formula	symmetry	theory	result
cubic CuCoTi2	Fm-3m, No. 225	DFT-r2SCAN	E_above_hull 60 meV per atom; cohesive energy E_c 4.71 eV per atom; DOS(E_F) 0.44 per eV per atom; bare Sommerfeld coefficient 4.16 mJ/(mol K²); mass density 6.52 g/cc
RbAgHgCl5	C2/c	r2SCAN+rVV10	E_above_hull 65 meV per atom; cohesive energy E_c 2.52 eV per atom; DOS(E_F) 0.07 per eV per atom; bare Sommerfeld coefficient 1.44 mJ/(mol K²); mass density 4.19 g/cc; ΔH_f (incl. SOC) -1.105 eV per atom